Simulation summary

AMSET without the carriers' screening of phonons (r2SCAN's bands fitted to HSE06's, with spin-orbit coupling) gives orthorhombic ordered Cd0.25Zn0.75S (Pmn2_1, #31) an AMSET hole drift mobility at T = 600 K of 6 cm² V⁻¹ s⁻¹, a (S²σ)_max for hole doping (AMSET, T = 600 K) of 10.9 μW/(cm K²), a Seebeck coefficient calculated with AMSET at 600 K and a hole concentration of 10¹⁹ cm⁻³ of 465 μV/K, a ZT_max (p-type, T = 600 K, κ_ph assumed) of 0.42, a hole drift mobility along the second-best axis at T = 600 K from AMSET of 6 cm² V⁻¹ s⁻¹ and a hole POP scattering rate at 600 K (undoped crystal) of 235.4 per ps. AMSET without the carriers' screening of phonons (r2SCAN's bands fitted to HSE06's, with spin-orbit coupling) gives orthorhombic MgGe2O3 (Pnma, #62) an AMSET hole drift mobility at T = 600 K of 3 cm² V⁻¹ s⁻¹, a Seebeck coefficient calculated with AMSET at 600 K and a hole concentration of 10¹⁹ cm⁻³ of 409 μV/K, a hole drift mobility along the second-best axis at T = 600 K from AMSET of 2 cm² V⁻¹ s⁻¹ and a hole POP scattering rate at 600 K (undoped crystal) of 533.5 per ps.